Calculated properties

At the MACE-MPA-0 (machine-learned potential) level, LiCa2SbO (P4/mmm) shows a lowest zone-center optical phonon frequency (negative if imaginary) of 108.2 cm⁻¹. At the r²SCAN+SOC level, Ag<sub>3</sub>SbCl<sub>8</sub> (C222, No. 21) shows a valence-band spin splitting Δ<sub>v</sub> of 0.00 meV and a conduction band spin-splitting energy of 0.00 meV. At the DD-RSH-CAM level, interstitial Ta in wolframite-type GaTaO4 (P2/c) shows an ε(5+/4+) − E<sub>v</sub> of 4.32 eV, an E<sub>c</sub> − ε(5+/4+) of 2.03 eV, an ε(4+/+) − E<sub>v</sub> of 4.65 eV, an E<sub>c</sub> − ε(4+/+) of 1.70 eV, an ε(+/0) − E<sub>v</sub> of 5.15 eV and an E<sub>c</sub> − ε(+/0) of 1.20 eV. At the r²SCAN level, YAuGeS<sub>3</sub> (Pnma, No. 62) (at 300 K) shows a median mean free path (MFP) of heat-conducting phonons of 2.0 nm, a median heat-carrier speed of 1.4 km/s and a median relaxation time τ of the heat carriers of 1.8 ps. According to r²SCAN with HSE06 band edges, a F<sub>O</sub> center in hexagonal barium monoaluminate (P6<sub>3</sub>, No. 173) (site 6c at -0.0 0.82 0.73) has an ε(+/−) − E<sub>v</sub> of 4.93 eV and an E<sub>c</sub> − ε(+/−) of 0.88 eV. At the r²SCAN+U level, NiGeTeO<sub>6</sub> (P-31c, No. 163) shows an rms vibrational amplitude of oxygen in the c direction at 298 K of 0.072 Å and a u<sub>rms</sub> of O perpendicular to c at 298 K of 0.067 Å. According to r²SCAN, Hf<sub>4</sub>CoGa<sub>3</sub> (Pmm2, No. 25) has a N(E<sub>F</sub>) of 0.53 per eV per atom. According to HSE, Y<sub>4</sub>TiF<sub>16</sub> (P-1, No. 2) has a theoretical direct gap E<sub>g</sub>^dir of 6.10 eV. According to r²SCAN+U and HSE06, vanadyl molybdate (VMoO<sub>5</sub>) (Cm, No. 8) has an elastic tensor component C<sub>46</sub> of 5.1 GPa. According to r²SCAN, Co<sub>86</sub>B<sub>14</sub> metallic glass (remark: a learned potential made the glass) has a vibrational specific heat (harmonic, T = 100 K) of 0.230 J/g·K, a vibrational specific heat (harmonic, T = 150 K) of 0.319 J/g·K, a vibrational specific heat (harmonic, T = 200 K) of 0.370 J/g·K, a vibrational specific heat (harmonic, T = 250 K) of 0.401 J/g·K, a vibrational specific heat (harmonic, T = 300 K) of 0.420 J/g·K and a vibrational specific heat (harmonic, T = 400 K) of 0.443 J/g·K. According to PET-MAD-S 1.6 (machine-learned potential), the (001) surface plane of yttrium disulfide (YS<sub>2</sub>) (P2<sub>1</sub>/c, No. 14) (3.9 Å film) has a surface energy per unit area of 0.46 J/m^2. According to rev-vdW-DF2, SbTe (P-3m1, No. 164) has a formation enthalpy of -0.10 eV per atom.